DFT results

DFT-r2SCAN run on aragonite CaCO3 (Pnma) finished: ε(0) = 9.1 [experimental value: static permittivity = 8.67 (aragonite, at 1 MHz)]
DFT-r2SCAN run on MgHfNiRh (F-43m) finished: intraband plasma frequency = 5.47 eV, rms band velocity at the Fermi level = 5.49 ×10⁵ m/s, ρλ = 9.46 ×10⁻¹⁶ Ω m²